Calculated properties

| Crystal | Space group | System | Functional | Remark | Result |
|---|---|---|---|---|---|
| 4H-SiC | P6_3mc | Sc_Si-F_C | DFT-HSE06 | - | total magnetization for charge state q = +2 0 Bohr magnetons; total magnetization for charge state q = +1 1 Bohr magnetons; total magnetization for charge state q = 0 0 Bohr magnetons; total magnetization for charge state q = -1 1 Bohr magnetons |
| θ-Al2O3 | - | Va_Al-Mg_Al | DFT-HSE06 | Mg_Al–v_Al can rearrange into a lower defect | total magnetization for charge state q = -2 2 Bohr magnetons |